{"formula": "rubidium sodium lead fluoride Rb3NaPb2F9", "sg": "P-3m1", "xc": "r²SCAN", "energy above the convex hull [meV atom⁻¹]": 60, "cohesive energy per atom [eV/atom]": 3.80, "DOS at EF [per eV per atom]": 0.23, "Sommerfeld constant without mass enhancement [mJ/(mol K²)]": 8.0, "density [g/cm3]": 5.00, "ΔEf with SOC [eV/atom]": -2.628}
{"formula": "PtTeI2", "sg": "P21/m", "xc": "r2SCAN+rVV10", "energy above the convex hull [meV atom⁻¹]": 21, "cohesive energy per atom [eV/atom]": 3.14, "DOS at EF [per eV per atom]": 0.02, "Sommerfeld constant without mass enhancement [mJ/(mol K²)]": 0.24, "density [g/cm3]": 7.85, "ΔEf with SOC [eV/atom]": -0.226}
{"formula": "Ce2AgS4", "sg": "Fdd2", "xc": "r²SCAN", "energy above the convex hull [meV atom⁻¹]": 1, "cohesive energy per atom [eV/atom]": 5.02, "DOS at EF [per eV per atom]": 1.06, "Sommerfeld constant without mass enhancement [mJ/(mol K²)]": 17.50, "density [g/cm3]": 5.23}
{"formula": "Ca3PdSn3Ge2", "sg": "P-62m", "xc": "r²SCAN", "energy above the convex hull [meV atom⁻¹]": 24, "cohesive energy per atom [eV/atom]": 3.75, "DOS at EF [per eV per atom]": 0.35, "Sommerfeld constant without mass enhancement [mJ/(mol K²)]": 7.38, "density [g/cm3]": 5.67, "ΔEf with SOC [eV/atom]": -0.647}
{"formula": "NbNi3Zn2 intermetallic", "sg": "P4/mmm", "xc": "r²SCAN", "energy above the convex hull [meV atom⁻¹]": 31, "cohesive energy per atom [eV/atom]": 4.12, "DOS at EF [per eV per atom]": 0.48, "Sommerfeld constant without mass enhancement [mJ/(mol K²)]": 6.84, "density [g/cm3]": 8.94}
{"formula": "Ba8Pt4Au intermetallic", "sg": "Cm", "xc": "r²SCAN", "energy above the convex hull [meV atom⁻¹]": 73, "cohesive energy per atom [eV/atom]": 3.95, "DOS at EF [per eV per atom]": 0.48, "Sommerfeld constant without mass enhancement [mJ/(mol K²)]": 14.7, "density [g/cm3]": 5.87, "ΔEf with SOC [eV/atom]": -0.635}
{"formula": "amorphous Sb50As17Se24S9", "xc": "r2SCAN+rVV10", "remark": "a learned potential made the glass", "phonon entropy at 300 K [k_B per atom]": 5.28, "ZPVE [meV atom⁻¹]": 22.9}
{"formula": "vanadium selenide V2Se3", "sg": "C2/c", "xc": "r²SCAN", "energy above the convex hull [meV atom⁻¹]": 33, "cohesive energy per atom [eV/atom]": 4.36, "DOS at EF [per eV per atom]": 0.23, "Sommerfeld constant without mass enhancement [mJ/(mol K²)]": 2.70, "density [g/cm3]": 5.63}